Calculated properties

CuMgCl₃ (No. 148)
functional: PET-OMAD-S (machine-learned potential)
bulk modulus: 16 GPa